First-principles data

| Formula | Space group | Method | Result |
|---|---|---|---|
| (151)-oriented orthorhombic YCu₂Sb₂ surface | No. 63 | DFT (r2SCAN) | work function 4.3 eV |
| tetragonal Li₂PdH₂ | No. 139 | DFT (r2SCAN) | rms displacement at 298 K (Li, c) 0.120 Å; rms displacement at 298 K (Li, perpendicular to c) 0.128 Å; rms displacement at 298 K (Pd, c) 0.086 Å; rms displacement at 298 K (Pd, perpendicular to c) 0.095 Å; rms displacement at 298 K (H, c) 0.125 Å; rms displacement at 298 K (H, perpendicular to c) 0.196 Å |